{"formula": "NbZr16Hf3Zn19N40", "sg": "Cm", "xc": "r2SCAN", "total magnetic moment per formula unit [μB]": 0.00}
{"formula": "CuCoBa2N2", "sg": "Pmmm", "xc": "LDA", "total magnetic moment per formula unit [μB]": 0.00}
{"formula": "CuMn2O5", "sg": "Cc", "xc": "r2SCAN+U", "total magnetic moment per formula unit [μB]": 5.00}
{"formula": "Zn2SiSe4", "sg": "I-4", "xc": "HSE06", "total magnetic moment per formula unit [μB]": 0.00}
{"formula": "PdFe3P", "sg": "Pm-3m", "xc": "r2SCAN", "remark": "another spin order may be lower", "total magnetic moment per formula unit [μB]": 8.64}
{"formula": "Ni9O10", "sg": "C2/m", "xc": "r2SCAN+U", "total magnetic moment per formula unit [μB]": 0.00}
{"formula": "G-phase Co16Nb6Ge7", "xc": "r2SCAN", "total magnetic moment per formula unit [μB]": 0.00}
{"formula": "RuNiLiGe", "sg": "P42/mmc", "xc": "r2SCAN", "total magnetic moment per formula unit [μB]": 0.00}
{"formula": "BaGa2O4", "sg": "Ama2", "xc": "r2SCAN+U", "total magnetic moment per formula unit [μB]": 0.00}
{"formula": "HfZr2Bi3", "sg": "Cmcm", "xc": "r2SCAN", "total magnetic moment per formula unit [μB]": 0.00}
{"formula": "tetragonal YOCl", "xc": "PBE", "total magnetic moment per formula unit [μB]": 0.00}
{"formula": "Al2Ni6Y3", "sg": "Im-3m", "xc": "PBE", "total magnetic moment per formula unit [μB]": 0.00}
{"formula": "Zn5Ta3Ba", "sg": "Pmma", "xc": "r2SCAN", "remark": "the magnetic order is undecided", "total magnetic moment per formula unit [μB]": 0.11}
{"formula": "Fe8Ti3O18", "sg": "P3", "xc": "r2SCAN+U", "total magnetic moment per formula unit [μB]": 0.00}
{"formula": "w-BN", "xc": "r2SCAN", "total magnetic moment per formula unit [μB]": 0.00}
{"formula": "GaCuBr4", "sg": "P-42c", "xc": "HSE06", "total magnetic moment per formula unit [μB]": 0.00}
{"formula": "icosahedral boron arsenide (B6As)", "xc": "r2SCAN", "total magnetic moment per formula unit [μB]": 0.00}
{"formula": "CrHfPt6", "sg": "P4/mmm", "xc": "PBEsol+SOC", "remark": "another spin order may be lower", "total magnetic moment per formula unit [μB]": 2.83}
{"formula": "TiN2", "sg": "P-6m2", "xc": "r2SCAN", "total magnetic moment per formula unit [μB]": 0.00}
{"formula": "HoO2H", "sg": "Pmn21", "xc": "r2SCAN", "remark": "4f moments left out", "total magnetic moment per formula unit [μB]": 0.00}
{"formula": "Sn4Ag4Ho3", "sg": "Immm", "xc": "r2SCAN", "remark": "4f moments left out", "total magnetic moment per formula unit [μB]": 0.00}
{"formula": "Be4ZnSe5", "sg": "P21", "xc": "r2SCAN+rVV10", "total magnetic moment per formula unit [μB]": 0.00}
{"formula": "MgSeO3", "sg": "R-3", "xc": "HSE06+D3", "total magnetic moment per formula unit [μB]": 0.00}
{"formula": "LiCo2GaS4", "sg": "I-42m", "xc": "r2SCAN", "total magnetic moment per formula unit [μB]": 0.00}
{"formula": "CsCl-type RhMn", "xc": "PBEsol+SOC", "remark": "other calculations of this phase find no net moment", "total magnetic moment per formula unit [μB]": 4.08}
{"formula": "NiBa3O4", "sg": "R-3c", "xc": "r2SCAN", "remark": "the magnetic order is undecided", "total magnetic moment per formula unit [μB]": 2.0}
{"formula": "blythite (Mn5Si3O12)", "xc": "BLYP", "remark": "in its own antiferromagnetic order", "total magnetic moment per formula unit [μB]": 0.00}
{"formula": "ZrHfN", "sg": "P3m1", "xc": "r2SCAN", "total magnetic moment per formula unit [μB]": 0.21}
{"formula": "AlZnN", "sg": "P63mc", "xc": "r2SCAN", "total magnetic moment per formula unit [μB]": 0.00}
{"formula": "Sn8EuCa3", "sg": "P-3m1", "xc": "PBEsol", "remark": "another spin order may be lower", "total magnetic moment per formula unit [μB]": 7.00}
{"formula": "Fe3Mn", "sg": "P2/m", "xc": "WC", "remark": "another spin order may be lower", "total magnetic moment per formula unit [μB]": 7.44}
{"formula": "Mn2Ba2O5", "sg": "Ima2", "xc": "PBE+U", "remark": "another spin order may be lower", "total magnetic moment per formula unit [μB]": 8.00}